## orthorhombic In3AlP4 [No. 25]
PBE results
volume of the unit cell: 199.0 Å³
number of formula units Z: 1

## MnSiSb2 [P3m1]
PET-OMat-S (machine-learned potential) results
conventional cell volume: 115.4 Å³
number of atoms in the cell: 4

## K2NiF4-type Sr2MoO4
r2SCAN results
unit cell volume: 198.4 Å³
number of formula units Z: 2

## tetragonal MnFe7 [No. 139]
PBEsol results
conventional cell volume: 172.6 Å³
number of formula units Z: 2